Formula	Symmetry	Functional	Remark	Result
Cu2TlSe2	I4/mmm	SevenNet-l3i5 (machine-learned potential)	-	cell volume V (10 atoms) 215.9 Å³
Li4Mg3ZnAs4	P-43m	r2SCAN	-	conventional cell volume (12 atoms) 226.7 Å³
WC-type TaC	P-6m2	PET-MAD-S 1.6 (machine-learned potential)	-	cell volume V (Z = 1) 23.11 Å³
BaIr intermetallic	No. 166	HSE06	-	cell volume V (hexagonal axes, Z = 6) 455.8 Å³
Nb2MoAs6 (niobium molybdenum arsenide)	No. 21	r2SCAN	-	conventional cell volume 311.5 Å³; number of formula units Z 2
Ti4IrAu	P4/mmm	HSE06	-	unit-cell volume 96.38 Å³; number of formula units Z 1
SrCoGaO6	P312	PBEsol	doubtful: the run may have ended in a false, metastable or unconverged electronic or spin state	unit cell volume 114.4 Å³; number of formula units Z 1
tetrataenite (NiFe)	-	CHGNet 0.3.0 (machine-learned potential)	-	unit cell volume 22.38 Å³; number of atoms in the cell 2; volume per atom 11.19 Å³
B2 ScAl	-	PBE	-	cell volume (Z = 1) 38.60 Å³
Zr2TiS3H3Br3	No. 8	rVV10	-	unit cell volume (Z = 2) 423.9 Å³
SrMnGa2O6 (strontium manganese gallium oxide)	No. 88	r²SCAN+U	-	volume of the conventional unit cell 1092 Å³; number of atoms in the cell 80; volume per atom 13.65 Å³
HfZr5N5 (hafnium zirconium nitride)	No. 12	PBEsol	-	unit cell volume (Z = 2) 281.6 Å³; volume per atom 12.80 Å³